1. Ti5Ir (Cmmm): PBEsol average volume per atom 15.7 Å^3/atom
2. YCo2Zn3 (Imma): r2SCAN density of states at the Fermi level 0.44 per eV per atom
3. TiIr2Ga (P4/mmm): PBEsol average volume per atom 14.2 Å^3/atom
4. MgZr6Sb2 (P-62m): r2SCAN density of states at the Fermi level 0.63 per eV per atom
5. In2SiS3 (P-1): r2SCAN+rVV10 with the gap of HSE06, with independent particles maximum principal long-wavelength index of refraction 2.99, effective single-oscillator energy 3.9 eV
6. Rb3KTl2I6 (C2/m): r2SCAN+rVV10 shifted to the HSE06 gap n(589 nm, E ⊥ ab) 1.96, refractive index at 589 nm for light polarized along b 1.97, refractive index along the a axis at 589 nm 1.97
7. Nb2Mo (I4/mmm), spin-orbit: if heavy: r2SCAN with the coupling to phonons r2SCAN electronic specific heat coefficient γ, including any spin-orbit correction 9.38 mJ/(mol K²)
8. RbCrSe2 (R3m), at 300 K: r2SCAN phonon frequency at 50% of cumulative κ_lat (grain size 100 nm) 77 cm-1, phonon frequency at 90% of cumulative κ_lat (grain size 100 nm) 136 cm-1
9. C12H30I4N2 (C2/m), at 6 GPa: r2SCAN static ε_r 5.9
10. beta-germanium(IV) selenide, Al on the Ge site (AlGe), site 4e at 0.33 0.69 0.23, in the growth that favours it most: r2SCAN+rVV10 with HSE06 band edges defect formation energy at mid-gap 0.21 eV
11. MgIn3 (Fmmm): HSE06 calculated band gap E_g 0.00 eV
12. Ta2VNi6Zn3 (Cmmm): PBEsol average volume per atom 12.3 Å^3/atom
13. ZrAgGe (I4/mmm): MACE-MPA-0 (machine-learned potential) formation energy per atom -0.47 eV per atom
14. RbNaZn2P2 (P-3m1): r2SCAN average volume of rubidium atoms by Bader partitioning 27.8 Å3, average volume of sodium atoms by Bader partitioning 9.5 Å3, average volume of zinc atoms by Bader partitioning 18.0 Å3, average volume of phosphorus atoms by Bader partitioning 32.0 Å3
15. AgPt2S4 (P2/m): r2SCAN + spin-orbit coupling (remark: The undoped crystal's own electrons and holes change the coefficient by 10 μV/K or more up to 10¹⁸ per cm³ at 600 K and up to 10¹⁹ at 900 K, and the second set's often at heavier doping and lower temperature too. Those values, of which some even have their sign reversed, hang on the gap, and on giving electrons and holes the same relaxation time. r2SCAN usually makes a gap too narrow. HSE06 gives these bands a gap of 1.12 eV) smallest eigenvalue of the σ/τ tensor at zero doping and 300 K 0.00016 ×10¹⁸ per Ω m s, smallest eigenvalue of the σ/τ tensor at zero doping and 600 K 0.048 ×10¹⁸ per Ω m s, smallest eigenvalue of the σ/τ tensor at zero doping and 900 K 0.42 ×10¹⁸ per Ω m s
16. Lu2SiO5 (P21/c), O vacancy, site 4e at 0.4 0.7 0.5, in the growth that favours it most: r2SCAN with HSE06 band edges (remark: further charges may be stable) defect formation energy at mid-gap 0.91 eV
17. C7H10ClN3O3S (P-1): HSE06 calculated band gap E_g 4.75 eV
18. LiYZn2S4 (P-3m1): r2SCAN+rVV10 calculated band gap E_g 2.29 eV
19. BaB2O4 (R3c): HSE06 high-frequency dielectric constant 2.61, index of refraction 1.62, optical birefringence 0.116, R (below E_g) 0.056, electronic polarizability 8.07 Å³ per formula unit; vs experimental value: refractive index = 1.67 (single crystal), size of the birefringence = 0.11 (β, single crystal, approximate)
20. Al3BN4 (P-43m): SevenNet-0 (machine-learned potential) formation energy per atom -1.19 eV per atom
21. Rb2Au2SeS (Amm2): r2SCAN+rVV10 calculated lowest direct bandgap 2.47 eV, calculated band-gap energy (incl. SOC) 2.07 eV
22. bromellite (beryllium monoxide), H–vacancy defect pair (H_i–V_O): r2SCAN metastable (0/1-) CTL above the VBM 6.08 eV, metastable (1-/2-) CTL above the VBM 7.82 eV, metastable (2-/3-) CTL above the VBM 7.49 eV
23. stannite AZTS: DD-RSH-CAM with spin-orbit coupling calculated band gap E_g 1.76 eV
24. Cd4Te3Se (R3m), n-type carriers: r2SCAN + spin-orbit coupling (remark: The undoped crystal's own electrons and holes change the coefficient by 10 μV/K or more up to 10¹⁸ per cm³ at 900 K, and the second set's often at heavier doping and lower temperature too. Those values hang on the gap, and on giving electrons and holes the same relaxation time. r2SCAN usually makes a gap too narrow. HSE06 gives these bands a gap of 0.91 eV) Seebeck coefficient at 600 K and a carrier concentration of 1e+18 cm⁻³ -293 μV/K, Seebeck coefficient at 600 K and a carrier concentration of 1e+19 cm⁻³ -128 μV/K, Seebeck coefficient at 600 K and a carrier concentration of 1e+20 cm⁻³ -44 μV/K
25. TaCrP (P4/nmm): r2SCAN calculated band gap E_g 0.00 eV
26. aluminium phosphite (Al2(HPO3)3) (P6_3/m), at 600 K: r2SCAN lattice thermal conductivity along the a axis 1.5 W m-1 K-1, LTC along the b-axis 1.5 W m-1 K-1, κ_L,c 5.5 W m-1 K-1
27. anatase (titanium(IV) oxide), +1.5% shear strain between [001] and [110]: r2SCAN calculated direct gap E_g,dir 2.876 eV; vs experimental value: unstrained TiO2 (anatase, I41/amd): smallest direct gap = 3.5 eV
28. double perovskite NaCa2IO6, at 300 K: r2SCAN cubic anharmonic force as a percentage of the harmonic force at classical thermal displacements 14, four-phonon percentage of the total scattering rate of heat-carrying phonons 13, percentage contribution of tunneling to thermal conductivity 16
29. Ga2AlSb3 (I-4m2): r2SCAN and r2SCAN+rVV10 (remark: signs depend on the cell's orientation) r13^ion 0.87 pm/V, r51^ion 0.89 pm/V
30. ZrIr2Si2 (P4/nmm): r2SCAN L* (CIELAB colour) 75, CIELAB a* (+ red, − green) -6, CIE b* 0.00, C* 6
31. lanthanum oxytelluride (La2O2Te) (P-3m1), temperature: 300: r2SCAN κ_L along the highest-κ direction at 300 K (r2SCAN, BTE) 8.89 W m-1 K-1, isotope-pure κ_ph at T = 300 K, averaged over directions (BTE, r2SCAN) 8.15 W m-1 K-1, four-phonon contribution to the total scattering rate of heat-carrying phonons at 300 K (BTE, r2SCAN) 6.0 %, thermal-conductivity-weighted median phonon mean free path at 300 K from r2SCAN BTE calculations 35.2 nm, lattice thermal conductivity along the a axis at 300 K from the Boltzmann transport equation with r2SCAN 7.59 W m-1 K-1, κ_ph(300 K) parallel to b from the Peierls–Boltzmann equation at the r²SCAN level 7.59 W m-1 K-1
32. Ba3AlAs3 (Cmce): r2SCAN+rVV10 (remark: without LO-TO splitting) highest phonon wavenumber at q = 0 (without LO–TO splitting) 341 cm-1